First-principles data

r²SCAN run on Rb₃Na₂MgF₉ [P3̄m1] finished: mean Bader basin volume V_Bader of Rb = 24.3 Å3, mean Bader basin volume V_Bader of Na = 7.4 Å3, mean Bader basin volume V_Bader of Mg = 4.3 Å3, mean Bader basin volume V_Bader of F = 15.8 Å3
HSE run on CaCu₄In₂Sn [R3̄m] finished: electronic density of states near the Fermi level (within about 0.2 eV) = 0.340 states/eV per atom
r²SCAN run on MgCdZnSe₂S [C2] finished: mean separation ⟨d⟩ between sulfur and its 4 closest neighbors = 2.438 angstrom, mean separation ⟨d⟩ between selenium and its 4 closest neighbors = 2.567 angstrom
r²SCAN run on La₃Mg₂Au₃Al [Amm2] finished: number of 3p electrons per aluminum atom in filled states = 2.5, occupied Al 3p band center relative to the Fermi level = -2.23 eV
revTPSS run on Co2Al5 [P63/mmc] finished: theoretical density = 4.46 g cm⁻³, total DOS at the Fermi energy = 0.13 per eV per atom; vs lab value: density = 4.329 g/cm³ (X-ray)
HSE run on ordered In₀.₅Ga₀.₅As₀.₂₅P₀.₅Sb₀.₂₅ [P2], pressurized to 2 GPa finished: calculated bandgap energy = 0.71 eV
r2SCAN with HSE06 band edges run on crystalline Os₃Nb–a-Al₂O₃ interface, interfacial oxygen 2 nm⁻² (remark: a learned potential made the glass; doubtful) finished: φBp = 3.779 eV
r²SCAN run on ordered PtSe₀.₂₅S₀.₇₅ [P4̄m2], 600 K finished: lattice contribution to the thermal conductivity = 20 W/(m·K), isotopically pure κph = 20 W/(m·K), lattice thermal conductivity κL for 100 nm grains = 11 W/(m·K), lattice component of thermal diffusivity = 9.7 mm²/s, constant-volume volumetric heat capacity ρc_v = 2.07 MJ/(m³ K), heat-capacity-weighted phonon–phonon linewidth in per cent of frequency = 0.66
r²SCAN run on PdAu₅Zn₂ [Pbam] finished: 450 nm reflectance = 51 %, 550 nm reflectance = 60 %, 633 nm reflectance = 68 %, 650 nm reflectance = 69 %
HSE run on CaSnS₂ [P4/mmm] finished: cell volume per atom = 23.9 Å^3/atom
DFT (r2SCAN) run on HfWO₄ [I4₁/amd], start: r²SCAN finished: Eg (r2SCAN starting point of G0W0) = 1.59 eV
r²SCAN run on CaPdZn [P6̄2m] finished: product of resistivity and electron mean free path along the least favourable axis = 17.5 ×10⁻¹⁶ Ω m²
r²SCAN run on CaPdAs [I41md] finished: daylight transmission at 10 nm thickness = 40 %, hyperbolic spectral bandwidth Δ(ħω) = 0.14 eV, ⟨ε2^inter⟩ (800–2500 nm) = 15
r2SCAN+rVV10 run on amorphous Si78Zr22 oxynitride with 21% N (remark: a learned potential made the glass) finished: vibrational specific heat (harmonic, T = 500 K) = 0.802 J/g·K, vibrational specific heat (harmonic, T = 600 K) = 0.851 J/g·K
HSE run on Li₃CuBr₆ [R3] finished: calculated bandgap energy = 0.84 eV
r²SCAN run on LaNi₂ [P6/mmm] (remark: metallic, and in good metals electrons carry most of the heat) finished: ratio of bulk to shear moduli (K/G) = 3.36, compressional wave velocity = 4.16 km s⁻¹, transverse elastic wave velocity vt = 1.92 km s⁻¹, Debye velocity = 2.16 km s⁻¹, Debye characteristic temperature = 241 K, κph,min = 0.62 W/(m·K)